We ran PBEsol+D3(BJ) on wurtzite BeO and found that its cell volume V is 27.25 Å³ and its number of formula units Z is 2.
When Cu9Ge in P-1, No. 2 is calculated with r2SCAN, the cell volume V is 235.4 Å³, the number of formula units Z is 2 and the volume per atom is 11.77 Å³.
When RbMgTeI in P3m1, No. 156 is calculated with PET-OMAD-S (machine-learned potential), the cell volume V (Z = 1) is 157.0 Å³.
We ran PET-OMATPES (a learned potential that was trained on r2SCAN), at its own relaxed structure and not DFT's on GaF3 in R-3c, No. 167 and found that its cell volume V (hexagonal axes) is 276.0 Å³ and its number of formula units Z is 6.
We ran r2SCAN on Zr6IrSn in Pm-3, No. 200 and found that its cell volume V (8 atoms) is 167.5 Å³.
When ZnTiMoO6 in Pbcn is calculated with HSE06, the cell volume V is 384.8 Å³, the number of formula units Z is 4 and the volume per atom is 10.69 Å³.
We ran PBEsol on Cs2BiSbO4 in C2, No. 5 and found that its cell volume V (Z = 2) is 387.8 Å³.
When BeSe in P-3m1 is calculated with PET-MAD-S 1.6+D3(BJ) (machine-learned potential), the cell volume V (Z = 2) is 72.30 Å³.
We ran rev-vdW-DF2 on ordered AlSe0.75S0.25 in P3m1, No. 156 and found that its cell volume V (16 atoms) is 389.9 Å³ and its volume per atom is 24.37 Å³.
We ran vdW-DF-C09 on PdAu6Ga in I4/mmm, No. 139 and found that its cell volume V is 268.8 Å³ and its number of atoms in the cell is 16.
We ran PBEsol on MgZnCdSeTe2 in C2, No. 5 and found that its cell volume V (24 atoms) is 705.9 Å³.
When Mo3Pd5 in Pmm2, No. 25 is calculated with r2SCAN, the cell volume V (8 atoms) is 121.1 Å³ and the volume per atom is 15.14 Å³.
When MgSnP2O8 in C2/m, No. 12 is calculated with PBEsol, the cell volume V is 274.8 Å³ and the number of formula units Z is 2.
We ran SCAN on marcasite-type FeSe2 in Pnnm, No. 58 and found that its cell volume V (Z = 2) is 98.38 Å³ and its volume per atom is 16.40 Å³.
We ran r2SCAN+rVV10 on RaAuBi in I4_1md, No. 109 and found that its cell volume V (Z = 4) is 412.0 Å³.
When SnSb2Se2Te2 in R3m, No. 160 is calculated with LDA, the cell volume V (hexagonal axes) is 602.8 Å³ and the number of atoms in the cell is 21.
When RuFeZn4 in Pmmm, No. 47 is calculated with LDA, the cell volume V is 74.44 Å³, the number of formula units Z is 1 and the volume per atom is 12.41 Å³.
We ran rVV10 on Ge2Au2Te5 in P-3m1, No. 164 and found that its cell volume V (9 atoms) is 244.6 Å³.
We ran PBE on HfWO4 in Cmmm and found that its cell volume V (Z = 2) is 146.1 Å³.
When PaGeTe in P4/nmm, No. 129 is calculated with r2SCAN+D4, the cell volume V (Z = 2) is 151.6 Å³ and the volume per atom is 25.27 Å³.
We ran r2SCAN+rVV10 on BiRhRuO6 in Pmn2_1, No. 31 and found that its cell volume V is 425.5 Å³, its number of atoms in the cell is 36 and its volume per atom is 11.82 Å³.
When Li2Mn2CoRhSb2 in P-4m2 is calculated with r2SCAN, the cell volume V is 116.3 Å³ and the number of formula units Z is 1.
When ZnSe in P4_2/mnm, No. 136 is calculated with PET-OMat-S (machine-learned potential), the cell volume V is 199.0 Å³ and the number of formula units Z is 4.
We ran AM05 on Si4GeC3 in P-43m, No. 215 and found that its cell volume V is 101.1 Å³ and its number of formula units Z is 1.